Task: estimate the r2SCAN result for Ga4Pt3MgSr2 [P-4m2].
Answer: spectral reflectance R(λ) at 450 nm 55 %, spectral reflectance R(λ) at 550 nm 62 %, spectral reflectance R(λ) at 633 nm 67 % and spectral reflectance R(λ) at 650 nm 67 %

Q: What does r2SCAN give for Fr2RhF5 [P4/mmm] (-2% biaxial strain in the (001) plane)?
A: The lowest zone-center optical phonon frequency (negative if imaginary) is 46.05 1/cm.

Q: What does r2SCAN give for BaMgSi [Pnma] (at 600 K)?
A: The frequency at 50% cumulative lattice thermal conductivity for 100 nm grains is 47 1/cm and the frequency at 90% cumulative lattice thermal conductivity for 100 nm grains is 168 1/cm.

Task: estimate the r2SCAN result for Al3PdIrNiZr3 [P-6].
Answer: wavelength of the reflectance dip 650 nm and reflectance at the dip 54 %

Task: estimate the r2SCAN result for Zn4Ag2Ba3 [C2/m] (remark: metallic, and in good metals electrons carry most of the heat).
Answer: Pugh's ratio B/G 3.72, P-wave velocity VP 2.81 km/s, shear wave velocity 1.25 km/s, vm 1.41 km/s, Debye characteristic temperature 137 K and minimum phonon thermal conductivity 0.32 W/m-K

Task: estimate the HSE06 result for SnSi3O8 [P-4].
Answer: electron effective mass 0.73 m0

Task: estimate the r²SCAN+rVV10 shifted to the HSE06 gap result for C24H21F2NO3 [P1].
Answer: static refractive index n(0) 1.75, optical dielectric constant 3.08, real part of the complex refractive index at 589 nm 1.80, optical anisotropy Δn in the long-wavelength limit 0.249, birefringence Δn at 589 nm 0.280 and Abbe number 24

Q: What does r²SCAN+rVV10 with HSE06 band edges give for a Mg-on-Ba antisite defect (Mg_Ba) in Mg2BaSb2 [P-3m1] (in the growth that favours it most)?
A: The defect formation energy at the valence band maximum (q = +2) is 1.30 eV and the defect formation energy at the valence band maximum (q = 0) is 0.64 eV.